Simulation summary

## Cu4In5Sn3 (I-42m)
MACE-MPA-0 (machine-learned potential) results
unit-cell volume: 536.5 Å³
number of formula units Z: 2

## CHfSiZr (P4/mmm)
MACE-MPA-0 (machine-learned potential) results
unit-cell volume (Z = 1): 64.91 Å³

## AgNbZr (P4/nmm)
DFT-r2SCAN results
volume of the unit cell: 115.4 Å³
number of atoms in the cell: 6

## AgGaHg2Te4 (I-42m)
DFT-r2SCAN results
volume of the conventional unit cell: 528.8 Å³
number of formula units Z: 2
volume per atom: 33.05 Å³